First-principles data

PtSe6Sn2 (P-3m1, #164) by r2SCAN+rVV10 => bulk modulus K 37 GPa
Mn2O5S (I4_1/amd, #141) by r2SCAN+U => bulk modulus K 110 GPa
Cd4SSeTe2 (I-42m) by Stillinger-Weber (force field) => bulk modulus K 48 GPa
Bi3O14Ta3Zn2 (R-3m, #166) by DFT (r2SCAN) => bulk modulus K 171 GPa
Eu2Ni12P7 (P-6, #174) by DFT (r2SCAN) => bulk modulus K 167 GPa
AlCu2PtSc4 (R-3m, #166) by DFT (r2SCAN) => bulk modulus K 102 GPa
MnP-type IrSi (Pnma) by DFT (r2SCAN) => bulk modulus K 227 GPa
Sn2Ta (Fddd, #70) by DFT (r2SCAN) => bulk modulus K 112 GPa
Ru2SiV (P4/mmm, #123) by DFT (PBEsol) => bulk modulus K 280 GPa
CaPbSr (Pnma, #62) by DFT (r2SCAN) => bulk modulus K 30 GPa
Sc2CrPd9 (P4/mmm) by DFT (r2SCAN) => bulk modulus K 160 GPa
La2O4Pt (Cmce, #64) by DFT (r2SCAN) => bulk modulus K 142 GPa
BaCaFe4O8 (P-31m, #162) by r2SCAN+U => bulk modulus K 103 GPa
delta′-Al3Li (Pm-3m, #221) by r2SCAN+D3 => bulk modulus K 73 GPa
In3Te8Y3Zr (R-3m, #166) by PET-OMAD-S (machine-learned potential) => bulk modulus K 27 GPa
AsGe2Mg2Sb3 (C2, #5) by PET-OMat-S+D3(BJ) (machine-learned potential) => bulk modulus K 45 GPa